DFT results

Mg4SnBiN (Cmcm)
functional: r²SCAN
unit cell volume (Z = 4): 559.4 Å³

Cl4Sr11Te9 (R-3m)
functional: r2SCAN+rVV10
unit cell volume (hexagonal axes, Z = 3): 2514 Å³
volume per atom: 34.91 Å³

ZnY2ScN (P4/mmm)
functional: PET-OMAD-S (machine-learned potential)
unit cell volume: 96.87 Å³
number of formula units Z: 1
volume per atom: 19.37 Å³

ordered Sn0.25Ge0.625Si0.125 (R3m)
functional: PBEsol
unit cell volume (hexagonal axes): 604.8 Å³
number of atoms in the cell: 24

BiHSr2 (P4/nmm)
functional: r2SCAN+rVV10
unit cell volume: 222.2 Å³
number of formula units Z: 2

GeKSe4Sm (P21)
functional: r2SCAN+rVV10
unit cell volume (14 atoms): 399.3 Å³
volume per atom: 28.52 Å³

CaSb2Zn2 (P-3m1)
functional: PBE
unit cell volume: 132.0 Å³
number of formula units Z: 1
volume per atom: 26.40 Å³

InS6Sc3 (C2/c)
functional: r²SCAN
unit cell volume (Z = 4): 870.8 Å³
volume per atom: 21.77 Å³

Be3Fe (P4/mmm)
functional: r2SCAN-L
remark: not the ground state; doubtful: it relaxed to a cell whose proportions differ from the given one's by over 8%
unit cell volume (4 atoms): 33.99 Å³

TaW2 (Cmmm)
functional: PBEsol
unit cell volume (Z = 4): 195.0 Å³

CuAu3Ga3AlTe8 (P2)
functional: r2SCAN+rVV10
unit cell volume: 455.7 Å³
number of formula units Z: 1
volume per atom: 28.48 Å³

In2S (P-3m1)
functional: r2SCAN+D3(BJ)
unit cell volume (3 atoms): 74.80 Å³

O4SiZr (F-43m)
functional: PBE
unit cell volume (Z = 4): 570.4 Å³

HgSeTeZn (P3m1)
functional: SevenNet-l3i5 (machine-learned potential)
unit cell volume: 120.8 Å³
number of formula units Z: 1

Mo2S8Zr (P-3m1)
functional: rVV10
unit cell volume (Z = 1): 282.3 Å³

HfPt2Au (P4/mmm)
functional: PBEsol
unit cell volume (Z = 1): 67.11 Å³
volume per atom: 16.78 Å³